cubic calcium polonide (CaPo) [Fm-3m, #225]; PBEsol; conventional cell volume (Z = 4) 268.8 Å³
Na2NiH4 [I4/mmm]; PET-OMat-S (machine-learned potential); conventional cell volume (14 atoms) 136.7 Å³
cubic Sm2Tc2O7 [Fd-3m, #227]; r²SCAN; conventional cell volume 1111 Å³; number of atoms in the cell 88; volume per atom 12.63 Å³
monoclinic Cr3MnB8 [Pm, #6]; r²SCAN; conventional cell volume (Z = 1) 92.88 Å³